{"compound": "Pt4SiHf3", "space_group": "Pm", "method": "DFT (PBEsol)", "conventional cell volume (8 atoms) [Å³]": 139.3, "volume per atom [Å³]": 17.41}
{"compound": "N5Nb4Ta", "space_group": "Amm2, #38", "method": "HSE06 hybrid DFT", "conventional cell volume (20 atoms) [Å³]": 213.3, "volume per atom [Å³]": 10.66}
{"compound": "Al2AsIn2Sb3", "space_group": "R3m, #160", "method": "DFT-LDA", "conventional cell volume (hexagonal axes) [Å³]": 708.4, "number of formula units Z": 3}
{"compound": "IrMnMoTa", "space_group": "F-43m, #216", "method": "r2SCAN meta-GGA", "remark": "doubtful", "conventional cell volume (16 atoms) [Å³]": 244.7, "volume per atom [Å³]": 15.30}
{"compound": "LaMgRu", "space_group": "Cmce", "method": "r2SCAN meta-GGA", "conventional cell volume (Z = 8) [Å³]": 578.2, "volume per atom [Å³]": 24.09}
{"compound": "Cd5Se2Te5Zn2", "space_group": "R3m, #160", "method": "Stillinger-Weber (force field)", "conventional cell volume (hexagonal axes) [Å³]": 1278, "number of formula units Z": 3}
{"compound": "Fe2P-type Mn2P", "method": "r2SCAN meta-GGA", "conventional cell volume [Å³]": 112.0, "number of formula units Z": 3, "volume per atom [Å³]": 12.45}
{"compound": "Ba2F9FeIn", "space_group": "P2_1, #4", "method": "PBE+U", "conventional cell volume (Z = 2) [Å³]": 436.0, "volume per atom [Å³]": 16.77}
{"compound": "AlNaSSe", "space_group": "C2, #5", "method": "PET-OMat-S (machine-learned potential)", "conventional cell volume (Z = 4) [Å³]": 397.3}
{"compound": "D1a Ni4W", "method": "DFT (PBEsol)", "conventional cell volume [Å³]": 112.7, "number of formula units Z": 2}
{"compound": "F6Ge2Mg", "space_group": "C2/c, #15", "method": "DFT (PBE)", "conventional cell volume [Å³]": 762.1, "number of formula units Z": 4, "volume per atom [Å³]": 21.17}
{"compound": "ZrTaSnSe6", "space_group": "Cm", "method": "rVV10", "conventional cell volume [Å³]": 464.8, "number of atoms in the cell": 18, "volume per atom [Å³]": 25.82}
{"compound": "HfTiTe4", "space_group": "Imm2", "method": "r2SCAN meta-GGA", "conventional cell volume (12 atoms) [Å³]": 366.9}
{"compound": "Cd2MgTe3", "space_group": "Cmc2_1, #36", "method": "r²SCAN+rVV10", "conventional cell volume (24 atoms) [Å³]": 820.8, "volume per atom [Å³]": 34.20}
{"compound": "Hg4S3Te", "space_group": "Pm, #6", "method": "Stillinger-Weber (force field)", "conventional cell volume (8 atoms) [Å³]": 215.8}
{"compound": "Au2Ga4Sc", "space_group": "R-3m, #166", "method": "HSE12s", "conventional cell volume (hexagonal axes, Z = 3) [Å³]": 380.3, "volume per atom [Å³]": 18.11}
{"compound": "AlNaTe2", "space_group": "P-3m1, #164", "method": "BEEF-vdW", "conventional cell volume [Å³]": 111.1, "number of formula units Z": 1}
{"compound": "CaCdCs2H6", "space_group": "Fm-3m, #225", "method": "PBE0", "conventional cell volume [Å³]": 703.2, "number of formula units Z": 4, "volume per atom [Å³]": 17.58}
{"compound": "Fe7N", "space_group": "C2/m, #12", "method": "r2SCAN meta-GGA", "conventional cell volume (16 atoms) [Å³]": 178.2}
{"compound": "Fe2CoB2", "space_group": "Immm", "method": "SevenNet-0 (machine-learned potential)", "conventional cell volume (10 atoms) [Å³]": 86.86}
{"compound": "B2 RhZr", "method": "PET-OMat-S (machine-learned potential)", "conventional cell volume (Z = 1) [Å³]": 35.75}
{"compound": "Co7Hf2", "space_group": "Fmmm, #69", "method": "r2SCAN meta-GGA", "conventional cell volume [Å³]": 462.2, "number of formula units Z": 4}
{"compound": "SbOI", "space_group": "P4/nmm", "method": "DFT-LDA", "conventional cell volume (6 atoms) [Å³]": 131.8}
{"compound": "GeNi2Ru", "space_group": "Fm-3m, #225", "method": "DFT (PBEsol)", "conventional cell volume [Å³]": 192.3, "number of atoms in the cell": 16}